MACE-MPA-0 (machine-learned potential) gives PtGeO (Pca21) a cell volume V of 174.9 Å³, a number of formula units Z of 4 and a volume per atom of 14.57 Å³.
DFT-PBE predicts that Zr2Hf3N5 (R-3m) has a unit cell volume (hexagonal axes) of 355.6 Å³ and a number of atoms in the cell of 30.
DFT-HSE06 predicts that indium dichloride (Pnna) has a unit cell volume of 818.4 Å³ and a number of atoms in the cell of 24.
SevenNet-l3i5 (machine-learned potential) predicts that KRuO3 (R-3m) has a volume of the unit cell (hexagonal axes) of 438.6 Å³, a number of atoms in the cell of 30 and a volume per atom of 14.62 Å³.
r2SCAN+D3(BJ) gives NbReS2Se2 (P-6m2) a volume of the unit cell of 119.3 Å³ and a number of formula units Z of 1.
SCAN predicts that Cd2SnO4 (Pbam) has a volume of the conventional unit cell (Z = 2) of 177.1 Å³.
PET-OMat-S (machine-learned potential) predicts that Co4RhNiAl6 (Imm2) has a cell volume of 289.1 Å³ and a number of formula units Z of 2.
PET-OMAD-S (machine-learned potential) gives SbGa2AlN4 (Pm) a conventional cell volume of 99.49 Å³, a number of atoms in the cell of 8 and a volume per atom of 12.44 Å³.
DFT-PBEsol predicts that Co5CuTi6 (Cmmm) has a volume of the conventional unit cell of 309.4 Å³ and a number of atoms in the cell of 24.
r2SCAN+rVV10 predicts that triclinic zinc molybdenum oxide has a volume of the conventional unit cell of 509.0 Å³, a number of atoms in the cell of 36 and a volume per atom of 14.14 Å³.
DFT-PBEsol predicts that YNb3C3 (Cm) has a unit cell volume of 568.7 Å³ and a number of formula units Z of 6.
DFT-r2SCAN gives Ca2Ir3AgGe4 (P-4m2) a unit-cell volume (Z = 1) of 185.6 Å³.